Simulation summary

formula & space group & theory & result \\
\hline
ScPd5Al4 & P4/mmm & vdW-DF3-opt2 & unit cell volume 149.5 Å³; number of atoms in the cell 10 \\
KNaH2O2 & Pm & GGA-PBE & unit cell volume (6 atoms) 90.05 Å³; volume per atom 15.01 Å³ \\
hexagonal zinc selenide & P6422, hexagonal & PET-MAD-S 1.6 (machine-learned potential) & unit cell volume (6 atoms) 123.7 Å³; volume per atom 20.62 Å³ \\
cubic Ti4Ge3C & P-43m, cubic & DFT-LDA & volume of the unit cell 156.4 Å³; number of formula units Z 1 \\
monoclinic MgLuF5 & C2/c, monoclinic & r²SCAN & volume of the unit cell 380.8 Å³; number of atoms in the cell 28; volume per atom 13.60 Å³ \\
orthorhombic chlorotrifluorosilane & Cmc21, orthorhombic & r2SCAN+D4 & unit-cell volume 399.6 Å³; number of formula units Z 4 \\
Au & R-3m & WC & cell volume (hexagonal axes) 154.1 Å³; number of atoms in the cell 9; volume per atom 17.12 Å³ \\
tetragonal Zr3CN2 & I4/mmm, tetragonal & PET-MAD-S 1.6 (machine-learned potential) & unit cell volume 149.6 Å³; number of formula units Z 2; volume per atom 12.47 Å³ \\
wurtzite InAs & P63mc & DFT-LDA & unit-cell volume (4 atoms) 109.9 Å³ \\
hexagonal magnesium cyanamide & P63/mmc, hexagonal & PET-OMat-S (machine-learned potential) & unit cell volume (Z = 2) 89.59 Å³; volume per atom 11.20 Å³ \\
monoclinic Ge5Si7 & Cm, monoclinic & GFN1-xTB (tight binding) & volume of the conventional unit cell 550.5 Å³; number of atoms in the cell 24 \\
monoclinic GeSe2O6 & P21/c, monoclinic & GGA-PBE & unit cell volume 267.5 Å³; number of atoms in the cell 18 \\